## OsRb3O5 (Cmcm, orthorhombic)
DFT (r2SCAN) results
magnitude of the spin contribution to the osmium magnetic moment in the presence of SOC: 0.30 μB

## CoTa2B2 (Immm, orthorhombic)
DFT (r2SCAN) results
magnitude of the spin contribution to the cobalt magnetic moment in the presence of SOC: 0.61 μB

## TiZr2Te4 (C2/m, monoclinic)
r²SCAN+rVV10 results
magnitude of the spin contribution to the titanium magnetic moment in the presence of SOC: 1.14 μB

## Ag3AuIn3O8 (P-1)
DFT (r2SCAN) results
magnitude of the spin contribution to the gold magnetic moment in the presence of SOC: 0.29 μB

## Tl2Cu3FeTe4 (C222)
r²SCAN+rVV10 results
magnitude of the spin contribution to the iron magnetic moment in the presence of SOC: 3.33 μB

## TlCdMnCl5 (C2/c)
r²SCAN+U+rVV10 results
magnitude of the spin contribution to the manganese magnetic moment in the presence of SOC: 4.33 μB

## MnBi2Na3Se6 (P-1, triclinic)
r²SCAN+rVV10 results
magnitude of the spin contribution to the manganese magnetic moment in the presence of SOC: 3.93 μB
total spin moment (SOC included): 4.00 μB per formula unit

## IrBa3KO6 (R-3c, rhombohedral)
DFT (r2SCAN) results
magnitude of the spin contribution to the iridium magnetic moment in the presence of SOC: 0.73 μB

## VNiAu (I4mm)
DFT (r2SCAN) results
magnitude of the spin contribution to the vanadium magnetic moment in the presence of SOC: 1.31 μB

## SnNiCe (Pnma, orthorhombic)
DFT (r2SCAN) results
magnitude of the spin contribution to the cerium magnetic moment in the presence of SOC: 0.85 μB

## Pt5NiMg4 (P4/mmm, tetragonal)
DFT (r2SCAN) results
magnitude of the spin contribution to the nickel magnetic moment in the presence of SOC: 1.02 μB
total spin moment (SOC included): 1.35 μB per formula unit

## Cd2UCs2As4 (C2/m, monoclinic)
r²SCAN+rVV10 results
magnitude of the spin contribution to the uranium magnetic moment in the presence of SOC: 0.16 μB

## CoTaB (Pnma, orthorhombic)
DFT (r2SCAN) results
magnitude of the spin contribution to the cobalt magnetic moment in the presence of SOC: 0.25 μB
total spin moment (SOC included): 0.27 μB per formula unit

## K5Np3O12 (P-62m)
DFT (r2SCAN) results
magnitude of the spin contribution to the neptunium magnetic moment in the presence of SOC: 0.52 μB
total spin moment (SOC included): 1.78 μB per formula unit

## Np2MnNa2S6 (C2/m, monoclinic)
DFT (r2SCAN) results
magnitude of the spin contribution to the manganese magnetic moment in the presence of SOC: 4.36 μB
magnitude of the spin contribution to the neptunium magnetic moment in the presence of SOC: 2.75 μB

## TlPuO(AsO4) (C2/c)
DFT (r2SCAN) results
magnitude of the spin contribution to the plutonium magnetic moment in the presence of SOC: 3.32 μB
total spin moment (SOC included): 3.86 μB per formula unit